Computed values

1. Zr7Rh3 intermetallic [No. 186]: r²SCAN energy above the hull (EAH) 0.0 meV/atom, E_coh 6.15 eV/atom, electronic DOS g(EF) 0.95 per eV per atom, band-structure Sommerfeld coefficient γ_band 22.3 mJ/(mol K²), mass density 7.54 g/cm^3
2. Y2Ru5ZnB2 (yttrium ruthenium zinc boride) [No. 127]: r²SCAN energy above the hull (EAH) 53 meV/atom, E_coh 5.74 eV/atom, electronic DOS g(EF) 0.85 per eV per atom, band-structure Sommerfeld coefficient γ_band 20.1 mJ/(mol K²), mass density 9.13 g/cm^3
3. SbSc4Te3 [No. 65]: r2SCAN+rVV10 energy above the hull (EAH) 49 meV/atom, E_coh 4.67 eV/atom, electronic DOS g(EF) 0.61 per eV per atom, band-structure Sommerfeld coefficient γ_band 11.44 mJ/(mol K²), mass density 5.63 g/cm^3, ΔEf with SOC -1.268 eV/atom
4. MnPd4Au4 intermetallic [No. 139]: r²SCAN energy above the hull (EAH) 4 meV/atom, E_coh 3.94 eV/atom, electronic DOS g(EF) 0.32 per eV per atom, band-structure Sommerfeld coefficient γ_band 6.84 mJ/(mol K²), mass density 14.61 g/cm^3, ΔEf with SOC -0.247 eV/atom